| Formula | Method | Remark | Valence-band edge of the film above that of the substrate [eV] | Conduction-band edge of the film above that of the substrate [eV] |
|---|---|---|---|---|
| SrS₂(001) [I4/mcm] deposited on InAs(100) [F4̄3m] | r2SCAN+rVV10 with HSE06 band edges | - | -0.28 | 1.81 |
| CdSiAs₂(101) [I4̄2d] deposited on ZnSnP₂(101) [I4̄2d], coincidence cell 2 | r2SCAN+rVV10 with dielectric-dependent hybrid r2SCAN band edges | not checked against measurements | 0.15 | -0.09 |
| Al₂O₃(011̄2) [R3̄c] deposited on CdCN₂(011̄2) [R3̄m], coincidence cell 2 | r2SCAN+rVV10 with HSE06 band edges | - | -1.38 | 3.22 |
| BaTe(100) [Fm3̄m] deposited on RbErO₂(0001) [R3̄m] | r2SCAN+rVV10 with HSE06 band edges | 4f levels left out | -1.24 | -4.29 |
| Si(111) [Fd3̄m] deposited on ScAl₃N₄(010) [Cm] [wurtzite (11-20)] | r2SCAN+rVV10 with HSE06 band edges | - | 2.71 | -1.22 |
| TaRuSb(110) [F4̄3m] deposited on Cu₂O(110) [Pn3̄m] | r2SCAN+rVV10 with HSE06 band edges | - | 1.17 | 0.47 |
| ZnSiAs₂(100) [I4̄2d] deposited on CuCl(100) [F4̄3m], coincidence cell 2 | r2SCAN+rVV10 with dielectric-dependent hybrid r2SCAN band edges | this method missed its lab check | 1.14 | -0.14 |
| Zn₂PN₃(100) [Cmc2₁] deposited on SiO₂(101) [P4₁2₁2] | r2SCAN+rVV10 with HSE06 band edges | - | 2.15 | -1.19 |